compound, space group, system, theory, AMSET electron mobility along the second-best axis at 300 K [cm²/Vs], ratio of POP to total scattering rate for electrons in the pristine crystal at T = 300 K [%], "1/τ_POP (electrons, pure crystal, 300 K) [per ps]", "μe (n = 10¹⁹ cm⁻³, 300 K, AMSET) [cm²/Vs]", AMSET n-type conductivity at 300 K for n = 10¹⁹ cm⁻³ [S/cm], maximum n-type power factor along the best axis at 300 K (AMSET) [μW/(cm K²)]
GaGeSe, R3̄m, "temperature: 300, carriers: electrons, doping: 19", r²SCAN, 1016, 95, 12.8, 537, 860, 8.9